{"compound": "K2B2S7", "space_group": "C2/c", "system": "holes", "method": "HSE06+SOC", "Seebeck coefficient at 600 K (doping 1e+18 per cm³) [μV/K]": 721, "Seebeck coefficient at 600 K (doping 1e+19 per cm³) [μV/K]": 523, "Seebeck coefficient at 600 K (doping 1e+20 per cm³) [μV/K]": 326, "Seebeck coefficient at 600 K (doping 1e+21 per cm³) [μV/K]": 145}
{"compound": "K2B6H6", "space_group": "Fm-3m", "system": "electrons", "method": "r2SCAN+SOC", "Seebeck coefficient at 600 K (doping 1e+18 per cm³) [μV/K]": -721, "Seebeck coefficient at 600 K (doping 1e+19 per cm³) [μV/K]": -523, "Seebeck coefficient at 600 K (doping 1e+20 per cm³) [μV/K]": -329, "Seebeck coefficient at 600 K (doping 1e+21 per cm³) [μV/K]": -167}